Task: estimate the HSEsol result for Ca2AlTaO6 (P21/c).
Answer: cell volume (20 atoms) 216.4 Å³

Q: What does r2SCAN give for Nb5Au intermetallic (Cmmm)?
A: The conventional cell volume (Z = 2) is 213.3 Å³.

Q: What does r2SCAN give for CoIr3 intermetallic (I4/mmm)?
A: The unit cell volume is 108.4 Å³, the number of formula units Z is 2 and the volume per atom is 13.55 Å³.

Task: estimate the r2SCAN result for LiPtPb intermetallic (P63/mmc).
Answer: conventional cell volume 113.5 Å³ and number of formula units Z 2

Q: What does rVV10 give for RuAl intermetallic (R-3m)?
A: The cell volume (hexagonal axes) is 82.97 Å³ and the number of atoms in the cell is 6.

Q: What does r2SCAN+rVV10 give for BiCdClS2 (Pnma)?
A: The unit cell volume is 471.4 Å³ and the number of formula units Z is 4.

Task: estimate the HSE06 result for HgCdSTe (P3m1).
Answer: unit-cell volume 121.2 Å³ and number of formula units Z 1

Task: estimate the r2SCAN+rVV10 result for GeHg2Te4 (I-4).
Answer: volume of the unit cell (Z = 2) 455.8 Å³

Q: What does SevenNet-l3i5 (machine-learned potential) give for InGa2AlO6 (indium gallium aluminum oxide) (Cm)?
A: The unit-cell volume is 229.2 Å³ and the number of formula units Z is 2.

Q: What does PET-MAD-S 1.6 (machine-learned potential) give for MgCd4Zn3S8 (magnesium cadmium zinc sulfide) (P3m1)?
A: The cell volume V is 364.8 Å³ and the number of atoms in the cell is 16.

Q: What does r2SCAN give for NiIr5 intermetallic (Pmmn)?
A: The unit cell volume (12 atoms) is 164.3 Å³.

Q: What does r2SCAN give for GeSSc2 (R-3m)?
A: The cell volume V (hexagonal axes) is 233.7 Å³ and the number of formula units Z is 3.

Task: estimate the PBE result for ZrSi4C3Ge2 (P3m1).
Answer: cell volume V (Z = 1) 144.4 Å³ and volume per atom 14.44 Å³

Q: What does r2SCAN+rVV10 give for Be2Zn3S2Se3 (R3m)?
A: The volume of the conventional unit cell (hexagonal axes) is 572.8 Å³ and the number of formula units Z is 3.

Q: What does LAK give for Al3PSb2 (I-4m2)?
A: The cell volume V is 324.9 Å³ and the number of formula units Z is 2.

Q: What does SG4 give for RbNaMg2Bi2 intermetallic (P4mm)?
A: The unit-cell volume is 198.1 Å³ and the number of formula units Z is 1.

Q: What does PBEsol give for RuNi3Cu2Al4 (P3m1)?
A: The cell volume V (Z = 1) is 134.3 Å³.

Task: estimate the r2SCAN result for CaFeLaNiO6 (Pc).
Answer: unit cell volume (Z = 2) 219.2 Å³

Task: estimate the r2SCAN result for GeSeSn4Te4 (R3m).
Answer: unit-cell volume (hexagonal axes) 928.8 Å³ and number of formula units Z 3

Q: What does HSE06 give for C2F5LaN4Sr3 (Cm)?
A: The unit cell volume (Z = 2) is 434.1 Å³.

Q: What does r2SCAN give for Cu3AuAg intermetallic (C2/c)?
A: The volume of the unit cell is 279.0 Å³ and the number of formula units Z is 4.

Task: estimate the r2SCAN result for Mn3Te (manganese telluride) (Cmcm).
Answer: unit cell volume (16 atoms) 292.3 Å³

Task: estimate the HSE06 result for B3 BeSe.
Answer: unit cell volume (Z = 4) 136.1 Å³ and volume per atom 17.01 Å³

Task: estimate the PBEsol result for BGaP2 (P-4m2).
Answer: conventional cell volume 61.87 Å³ and number of atoms in the cell 4

Q: What does r2SCAN+rVV10 give for AgPd3S4 (P42/m)?
A: The conventional cell volume is 289.0 Å³ and the number of atoms in the cell is 16.

Q: What does r2SCAN give for TiTaCo2 (Fm-3m)?
A: The cell volume is 222.2 Å³, the number of formula units Z is 4 and the volume per atom is 13.89 Å³.

Task: estimate the r2SCAN+D3(BJ) result for AlB3N4 (Imm2).
Answer: unit-cell volume 158.2 Å³, number of formula units Z 2 and volume per atom 9.889 Å³

Task: estimate the HSE06 result for cubic F6KRb2Sc.
Answer: cell volume (40 atoms) 754.0 Å³ and volume per atom 18.85 Å³

Task: estimate the PBEsol result for MnSn2TaO8 (Cmmm).
Answer: cell volume V (Z = 2) 278.3 Å³

Q: What does PBEsol give for Ti3VCr2N6 (titanium vanadium chromium nitride) (C2/m) (remark: doubtful)?
A: The conventional cell volume is 211.7 Å³, the number of formula units Z is 2 and the volume per atom is 8.822 Å³.

Task: estimate the PBE+D3(BJ) result for Ga2In6Se5Te3 (Pm).
Answer: unit cell volume (16 atoms) 485.3 Å³

Task: estimate the PBE result for K4CoBi2 (C2221).
Answer: conventional cell volume 1137 Å³, number of formula units Z 4 and volume per atom 40.59 Å³